{"compound": "Sn2SiSe6", "space_group": "No. 148", "method": "r2SCAN+D3(BJ)", "softest optical mode frequency at q = 0 (negative if unstable) [1/cm]": 59.72}
{"compound": "hcp Al", "system": "+1.6% [0001] uniaxial strain, lateral dimensions fixed", "method": "SevenNet-0 (machine-learned potential)", "softest optical mode frequency at q = 0 (negative if unstable) [1/cm]": 114.5}
{"compound": "Ti2ZnAl3", "space_group": "No. 194", "method": "HSE06", "softest optical mode frequency at q = 0 (negative if unstable) [1/cm]": 87.87}
{"compound": "NaYSSe", "space_group": "No. 160", "method": "MACE-MPA-0 (machine-learned potential)", "softest optical mode frequency at q = 0 (negative if unstable) [1/cm]": 117.1}
{"compound": "LuRhF6", "space_group": "No. 148", "method": "HSE06", "remark": "doubtful: it relaxed to a cell whose proportions differ from the given one's by over 8%", "softest optical mode frequency at q = 0 (negative if unstable) [1/cm]": 74.03}
{"compound": "CaPtNiSi2", "space_group": "I-4m2", "method": "PET-OMat-S (machine-learned potential)", "softest optical mode frequency at q = 0 (negative if unstable) [1/cm]": 115.8}
{"compound": "Nb2Ni", "space_group": "No. 140", "method": "PBEsol", "softest optical mode frequency at q = 0 (negative if unstable) [1/cm]": 93.21}
{"compound": "FeSeS", "space_group": "No. 31", "system": "+2.25% shear, axes [010] and [001]", "method": "r²SCAN", "softest optical mode frequency at q = 0 (negative if unstable) [1/cm]": 164.9, "orientation-averaged phonon thermal conductivity at 300 K [W m⁻¹ K⁻¹]": 24.65, "lattice thermal conductivity (κ_xx + κ_yy + κ_zz)/3 at 300 K with one isotope per element [W m⁻¹ K⁻¹]": 27.27}
{"compound": "ordered Sr0.25Ca0.75Ge", "space_group": "No. 8", "system": "ε_[100] = -2%, uniaxial", "method": "r²SCAN", "softest optical mode frequency at q = 0 (negative if unstable) [1/cm]": 92.40}
{"compound": "BaAgZnAs2", "space_group": "No. 119", "method": "PBEsol", "softest optical mode frequency at q = 0 (negative if unstable) [1/cm]": 36.50}
{"compound": "ZrSn2S4Se2", "space_group": "No. 156", "system": "+3% [11-20] uniaxial strain, lateral dimensions fixed", "method": "r2SCAN+D3(BJ)", "softest optical mode frequency at q = 0 (negative if unstable) [1/cm]": 19.75}
{"compound": "NbIrPb", "space_group": "No. 216", "method": "r²SCAN", "softest optical mode frequency at q = 0 (negative if unstable) [1/cm]": 157.0, "orientation-averaged phonon thermal conductivity at 300 K [W m⁻¹ K⁻¹]": 12.10, "lattice thermal conductivity (κ_xx + κ_yy + κ_zz)/3 at 300 K with one isotope per element [W m⁻¹ K⁻¹]": 12.14}
{"compound": "Cu6S2Se", "space_group": "No. 139", "method": "LDA", "softest optical mode frequency at q = 0 (negative if unstable) [1/cm]": 35.24}
{"compound": "Y2LaSi6", "space_group": "No. 191", "method": "PET-OMat-S (machine-learned potential)", "softest optical mode frequency at q = 0 (negative if unstable) [1/cm]": 81.79}
{"compound": "TaSi", "space_group": "No. 109", "method": "PBEsol", "softest optical mode frequency at q = 0 (negative if unstable) [1/cm]": 104.9}
{"compound": "ordered Mg0.75Hg0.25S", "space_group": "No. 215", "method": "PET-MAD-S 1.6 (machine-learned potential)", "softest optical mode frequency at q = 0 (negative if unstable) [1/cm]": 58.64, "orientation-averaged phonon thermal conductivity at 300 K [W m⁻¹ K⁻¹]": 6.031, "lattice thermal conductivity (κ_xx + κ_yy + κ_zz)/3 at 300 K with one isotope per element [W m⁻¹ K⁻¹]": 6.175}
{"compound": "LaAuGa2", "space_group": "No. 166", "system": "under biaxial strain of -3% in the (0001) plane", "method": "PET-MAD-S 1.6 (machine-learned potential)", "softest optical mode frequency at q = 0 (negative if unstable) [1/cm]": 79.60}
{"compound": "MnCuZn6", "space_group": "P4/mmm", "system": "-2% biaxial strain in the (001) plane", "method": "r²SCAN", "softest optical mode frequency at q = 0 (negative if unstable) [1/cm]": 110.0}
{"compound": "CsH2I", "space_group": "No. 59", "method": "r²SCAN", "softest optical mode frequency at q = 0 (negative if unstable) [1/cm]": -176.0, "average ε_∞": 2.647, "n_avg (long-wavelength limit, mean over directions)": 1.627}
{"compound": "Ruddlesden-Popper Ba4Pb3O10", "method": "PBEsol", "softest optical mode frequency at q = 0 (negative if unstable) [1/cm]": 27.70}
{"compound": "Fr2MgTe2", "space_group": "Ibam", "method": "PBEsol", "softest optical mode frequency at q = 0 (negative if unstable) [1/cm]": 31.66, "average ε_∞": 4.647, "n_avg (long-wavelength limit, mean over directions)": 2.156}
{"compound": "NaInSnF6", "space_group": "No. 149", "system": "under biaxial strain of +1% in the (0001) plane", "method": "WC", "softest optical mode frequency at q = 0 (negative if unstable) [1/cm]": 52.07}
{"compound": "Zr2PtPd", "space_group": "Amm2", "method": "HSE06", "softest optical mode frequency at q = 0 (negative if unstable) [1/cm]": 100.4}
{"compound": "Y2SeH4", "space_group": "No. 166", "method": "HSE06", "softest optical mode frequency at q = 0 (negative if unstable) [1/cm]": 112.4}